| Crystal | Symmetry | Theory | Result |
|---|---|---|---|
| ErAl2Ge2 | P-3m1 | DFT-r2SCAN | EFG tensor eigenvalue V_zz for Al -0.31 ×10²¹ V/m²; η_Q(Al) 0.00; modulus of the aluminum nuclear quadrupole coupling e²Qq/h 1.12 MHz; frequency of the uppermost Al NQR line 0.335 MHz; EFG tensor eigenvalue V_zz for Ge -1.81 ×10²¹ V/m²; η_Q(Ge) 0.00 |
| Cr2Ni5Rh | Immm | DFT-r2SCAN | EFG tensor eigenvalue V_zz for Rh 5.80 ×10²¹ V/m²; η_Q(Rh) 0.06 |
| KLi3Pa4O12 | Im-3 | DFT-r2SCAN | EFG tensor eigenvalue V_zz for K 0.00 ×10²¹ V/m²; EFG tensor eigenvalue V_zz for Li 0.29 ×10²¹ V/m²; η_Q(Li) 0.13; modulus of the lithium nuclear quadrupole coupling e²Qq/h 0.283 MHz; frequency of the uppermost Li NQR line 0.142 MHz; EFG tensor eigenvalue V_zz for Pa 7.71 ×10²¹ V/m² |
| NpTi2O6 | C2/m | r2SCAN+U | EFG tensor eigenvalue V_zz for Ti -1.02 ×10²¹ V/m²; η_Q(Ti) 0.15; modulus of the titanium nuclear quadrupole coupling e²Qq/h 6.08 MHz; frequency of the uppermost Ti NQR line 1.30 MHz |
| C14H18Cl2N6O6Pd | P-1 | r2SCAN+rVV10 | EFG tensor eigenvalue V_zz for Cl 18.4 ×10²¹ V/m²; η_Q(Cl) 0.12; modulus of the chlorine nuclear quadrupole coupling e²Qq/h 36.4 MHz; frequency of the uppermost Cl NQR line 18.2 MHz |
| SrMg8Rh4 | I4/mmm | DFT-r2SCAN | EFG tensor eigenvalue V_zz for Sr 2.02 ×10²¹ V/m²; η_Q(Sr) 0.00; modulus of the strontium nuclear quadrupole coupling e²Qq/h 14.9 MHz; frequency of the uppermost Sr NQR line 2.49 MHz; EFG tensor eigenvalue V_zz for Rh -14.8 ×10²¹ V/m²; η_Q(Rh) 0.12 |
| BaCaVO(PO4)2 | P21/c | r2SCAN+U | EFG tensor eigenvalue V_zz for Ba -10.2 ×10²¹ V/m²; η_Q(Ba) 0.95; modulus of the barium nuclear quadrupole coupling e²Qq/h 58.2 MHz; frequency of the uppermost Ba NQR line 33.2 MHz; EFG tensor eigenvalue V_zz for Ca -1.73 ×10²¹ V/m²; η_Q(Ca) 0.82 |
| La2Pd4AgAl3 | P-4m2 | DFT-r2SCAN | EFG tensor eigenvalue V_zz for La -4.94 ×10²¹ V/m²; η_Q(La) 0.67; modulus of the lanthanum nuclear quadrupole coupling e²Qq/h 24.6 MHz; frequency of the uppermost La NQR line 5.02 MHz; EFG tensor eigenvalue V_zz for Ag 4.14 ×10²¹ V/m²; η_Q(Ag) 0.00 |
| InNbF6 | R-3m | DFT-r2SCAN | EFG tensor eigenvalue V_zz for In 1.53 ×10²¹ V/m²; η_Q(In) 0.00; modulus of the indium nuclear quadrupole coupling e²Qq/h 28.6 MHz; frequency of the uppermost In NQR line 4.76 MHz; EFG tensor eigenvalue V_zz for Nb -1.64 ×10²¹ V/m²; η_Q(Nb) 0.00 |
| CsBaSiO3(OH) | P21 | DFT-r2SCAN | EFG tensor eigenvalue V_zz for Cs -5.54 ×10²¹ V/m²; η_Q(Cs) 0.89; modulus of the cesium nuclear quadrupole coupling e²Qq/h 0.459 MHz; frequency of the uppermost Cs NQR line 0.090 MHz; EFG tensor eigenvalue V_zz for Ba 12.4 ×10²¹ V/m²; η_Q(Ba) 0.90 |
| Sc2TeO6 | P42/mnm | DFT-r2SCAN | EFG tensor eigenvalue V_zz for Sc 2.41 ×10²¹ V/m²; η_Q(Sc) 0.00; modulus of the scandium nuclear quadrupole coupling e²Qq/h 12.8 MHz; frequency of the uppermost Sc NQR line 2.75 MHz; EFG tensor eigenvalue V_zz for Te -2.86 ×10²¹ V/m²; η_Q(Te) 0.88 |
| Ba2MnPtO6 | P-3m1 | r2SCAN+U | EFG tensor eigenvalue V_zz for Ba 13.6 ×10²¹ V/m²; η_Q(Ba) 0.00; modulus of the barium nuclear quadrupole coupling e²Qq/h 77.6 MHz; frequency of the uppermost Ba NQR line 38.8 MHz; EFG tensor eigenvalue V_zz for Mn -0.55 ×10²¹ V/m²; η_Q(Mn) 0.00 |
| KTl2CdBr5 | Cmc21 | r2SCAN+rVV10 | EFG tensor eigenvalue V_zz for K -2.80 ×10²¹ V/m²; η_Q(K) 0.67; modulus of the potassium nuclear quadrupole coupling e²Qq/h 4.08 MHz; frequency of the uppermost K NQR line 2.18 MHz; EFG tensor eigenvalue V_zz for Cd -2.99 ×10²¹ V/m²; η_Q(Cd) 0.85 |
| BiPaS4 | C2/m | r2SCAN+rVV10 | EFG tensor eigenvalue V_zz for Bi 10.5 ×10²¹ V/m²; η_Q(Bi) 0.06; modulus of the bismuth nuclear quadrupole coupling e²Qq/h 107 MHz; frequency of the uppermost Bi NQR line 17.9 MHz; EFG tensor eigenvalue V_zz for Pa 25.4 ×10²¹ V/m²; η_Q(Pa) 0.04 |
| Ta5W4Ru | P4/mmm | DFT-r2SCAN | EFG tensor eigenvalue V_zz for Ru -6.52 ×10²¹ V/m²; η_Q(Ru) 0.00; modulus of the ruthenium nuclear quadrupole coupling e²Qq/h 72.5 MHz; frequency of the uppermost Ru NQR line 21.8 MHz |
| GaTaVO6 | P42nm | r2SCAN+U | EFG tensor eigenvalue V_zz for Ga 2.05 ×10²¹ V/m²; η_Q(Ga) 0.65; modulus of the gallium nuclear quadrupole coupling e²Qq/h 8.47 MHz; frequency of the uppermost Ga NQR line 4.52 MHz; EFG tensor eigenvalue V_zz for Ta 16.7 ×10²¹ V/m²; η_Q(Ta) 0.07 |